Calculated properties

PBEsol gives Ag2S (silver sulfide) (Fm-3m, No. 225) a unit-cell volume of 225.8 Å³ and a number of atoms in the cell of 12.
r²SCAN+rVV10 gives Cu2RuTe3 (Pm, No. 6) a unit cell volume of 1594 Å³, a number of formula units Z of 13 and a volume per atom of 20.44 Å³.
CAM-B3LYP predicts that In2GaP2Sb (P1, No. 1) has a unit cell volume of 158.9 Å³ and a number of atoms in the cell of 6.
MS-PBEl predicts that InGa2Al3As6 (Pmm2, No. 25) has a volume of the conventional unit cell (12 atoms) of 290.0 Å³.
r²SCAN+U predicts that BaMoO3 (P21/m) has a volume of the unit cell of 423.3 Å³ and a number of formula units Z of 6.
PBE+D3(BJ) gives BiNbSe4 (P-6m2, No. 187) a unit cell volume (Z = 1) of 144.1 Å³ and a volume per atom of 24.02 Å³.
r2SCAN predicts that La4AuGeO (Cmcm) has a volume of the unit cell (Z = 4) of 760.2 Å³ and a volume per atom of 27.15 Å³.
PET-MAD-S 1.6 (machine-learned potential) predicts that Rb2YScS4 (P-3m1, No. 164) has a volume of the unit cell of 207.1 Å³ and a number of atoms in the cell of 8.
HSE06 gives In2TeSe (R3m) a unit cell volume (hexagonal axes, 12 atoms) of 424.1 Å³.
r2SCAN predicts that Hf3Co4P4 (Immm, No. 71) has a volume of the unit cell of 286.0 Å³ and a number of atoms in the cell of 22.
optB86b-vdW predicts that InGaAlVAs4 (Pm, No. 6) has a unit cell volume (8 atoms) of 196.2 Å³ and a volume per atom of 24.52 Å³.
r²SCAN+U gives Cs3Cr2Br2Cl7 (Cm, No. 8) a unit cell volume (28 atoms) of 853.4 Å³ and a volume per atom of 30.48 Å³.
r2SCAN gives Al6Ge5 (R-3c, No. 167) a cell volume V (hexagonal axes) of 1326 Å³ and a number of formula units Z of 6.
r2SCAN predicts that PbLa2NiO6 (P21/c, No. 14) has a cell volume V (Z = 2) of 271.0 Å³.
r2SCAN gives Gd2NiRu3 (R-3m, No. 166) a unit-cell volume (hexagonal axes) of 309.6 Å³ and a number of formula units Z of 3.
PBEsol gives Ga2In2P3As (Cmm2, No. 35) a volume of the unit cell (16 atoms) of 372.5 Å³.
SevenNet-l3i5 (machine-learned potential) predicts that SiO2 (silica) (P6322, No. 182) has a conventional cell volume (Z = 4) of 195.2 Å³ and a volume per atom of 16.27 Å³.
r2SCAN gives TiO2 (titanium dioxide) (P3121, No. 152) a cell volume (Z = 3) of 177.1 Å³.
PBEsol gives cubic perovskite strontium zirconate a conventional cell volume (5 atoms) of 70.44 Å³.
r2SCAN gives NbTaC2 (P4/mmm) a cell volume V of 45.17 Å³ and a number of formula units Z of 1.
PBE+D3(BJ) predicts that WReS2Te2 (P-6m2) has a volume of the conventional unit cell (Z = 1) of 124.9 Å³.
HSE06 gives Li2AuI (Fm-3m, No. 225) a unit cell volume of 355.1 Å³ and a number of atoms in the cell of 16.
HSE06 predicts that MgNb2O6 (magnesium niobate) (C2/c, No. 15) has a unit-cell volume of 458.3 Å³ and a number of atoms in the cell of 36.
PBEsol gives alpha-Fe2O3 (R-3c) (remark: doubtful) a cell volume V (hexagonal axes) of 257.0 Å³ and a number of atoms in the cell of 30.